Within r2SCAN+rVV10, CaBi<sub>2</sub>S<sub>4</sub> (R-3m, No. 166) is found to have an electron affinity of an isolated layer of 4.77 eV, a monolayer thickness between outermost atomic centers of 9.89 Å, a strain ε of the layer when freed from the bulk of -0.2 %, a centre-to-centre layer separation in the crystal of 12.68 Å and a closest atomic contact between neighboring layers of 3.64 Å.

Within r2SCAN+rVV10, InSbS<sub>4</sub> (P2/m, No. 10) is found to have an electron affinity of an isolated layer of 5.89 eV, a monolayer thickness between outermost atomic centers of 2.99 Å, a strain ε of the layer when freed from the bulk of 0.0 %, a centre-to-centre layer separation in the crystal of 5.91 Å and a closest atomic contact between neighboring layers of 3.57 Å.